DFT results

Calculations on SrMoF₅ [C2/c] with r2SCAN+U yield a one-dimensional r.m.s. amplitude of vibration of strontium atoms at 298 K of 0.094 Å, a one-dimensional r.m.s. amplitude of vibration of molybdenum atoms at 298 K of 0.085 Å and a one-dimensional r.m.s. amplitude of vibration of fluorine atoms at 298 K of 0.163 Å.
Calculations on CaLa₂GaN [P4/mmm] with r2SCAN+rVV10 yield a free-carrier plasma energy without interband screening of 1.94 eV, a lowest principal unscreened plasma frequency of 1.88 eV, a ħω of the lowest plasmon of 11.13 eV, an α_s (opaque sample) of 54 %, a light transmittance τ_v of a 10 nm layer of 29 % and a width of the energy range where the principal components of Re ε differ in sign of 0.00 eV.